Simulation summary

intermetallic La₃Pt₂ (space group R3̄m) was studied in r2SCAN+rVV10, where its lightness in the CIE L*a*b* color space equals 82, its CIELAB a* (+ red, − green) equals -5, its yellowness (b*) equals 16 and its C* (CIELAB color) equals 17.
Within r2SCAN+SOC, hole carriers in α-potassium bifluoride (space group I4/mcm) (remark: The holes are so heavy that they may hop rather than move in bands, which the calculation assumes) is found to have a Seebeck coefficient at 600 K and a carrier concentration of 1e+18 cm⁻³ of 911 μV/K, a Seebeck coefficient at 600 K and a carrier concentration of 1e+19 cm⁻³ of 713 μV/K, a Seebeck coefficient at 600 K and a carrier concentration of 1e+20 cm⁻³ of 515 μV/K and a Seebeck coefficient at 600 K and a carrier concentration of 1e+21 cm⁻³ of 317 μV/K.